Computed values

Calculations on Hf2TaBi [P4/mmm] with DFT (r2SCAN) yield an interband contribution to ε_2 at 0.5 eV of 18, an interband contribution to ε_2 at 0.75 eV of 25, an interband contribution to ε_2 at 1 eV of 29, an interband contribution to ε_2 at 1.25 eV of 31, an interband contribution to ε_2 at 1.5 eV of 29 and an interband contribution to ε_2 at 2 eV of 21. Calculations on SrAgSn2 [Cmcm] with DFT (r2SCAN) yield an interband contribution to ε_2 at 0.5 eV of 39, an interband contribution to ε_2 at 0.75 eV of 27, an interband contribution to ε_2 at 1 eV of 34, an interband contribution to ε_2 at 1.25 eV of 23, an interband contribution to ε_2 at 1.5 eV of 17 and an interband contribution to ε_2 at 2 eV of 18.